First-principles data

* TiPtPdAu (I-4m2): r2SCAN meta-GGA near-Fermi-level density of states (DOS, window half-width ≈ 0.4 eV) 0.424 states/eV per atom
* Y6ON5 (C2/m): r2SCAN meta-GGA interband ε_2 at 0.5 eV 1.2, interband ε_2 at 0.75 eV 0.35, interband ε_2 at 1 eV 0.17, interband ε_2 at 1.25 eV 0.10, interband ε_2 at 1.5 eV 0.07, interband ε_2 at 2 eV 0.04
* spinel Y2CdS4 (Fd-3m), (110) surface, ending in half a plane of Y over S: r2SCAN+rVV10 surface formation energy 1.08 J m-2
* MnRh2WO8 (Cmmm), (100) biaxial strain, ε = -2.4%: PET-OMat-S (machine-learned potential) elastic strain energy 19.64 meV atom⁻¹, average of the two in-plane principal stresses (tension taken as positive) -11.74 GPa
* Ti6Ga3Al (P21/m): r2SCAN meta-GGA saturation magnetization 0.011 T, DOS spin polarization at E_F 38 %
* Pb2Cu(BO3)2 (P21/c): r2SCAN meta-GGA hull distance 5 meV atom⁻¹, E_coh 5.36 eV per atom, calculated density 7.09 g cm⁻³, ΔE_f with SOC -1.758 eV per atom [measured: density 7.172 g/cm³ (X-ray density)]
* Ba2LaAg5S6 (C2/m), Mn_La defect: r2SCAN with HSE06 band edges ZPL (e⁻ capture at q = 0) 1.86 eV
* Zn3GaRhO6 (R3m), T = 600 K: r2SCAN meta-GGA median speed of the phonons responsible for heat conduction along the easiest heat-flow direction 2.5 km/s, median phonon lifetime (heat-carrying modes, κ_max direction) 8.1 ps